First-principles data

1. L21 SnNi₂Ti: MS2 density of states within about 0.2 eV of the Fermi energy 0.595 states/eV per atom, average vF 3.563 10⁵ m/s
2. Al₃ZnBa [I4mm]: r2SCAN mass density 4.15 g/cm^3, energy relative to competing phases -11 meV/atom, E_coh 3.15 eV/atom, density of states at the Fermi energy 0.34 per eV per atom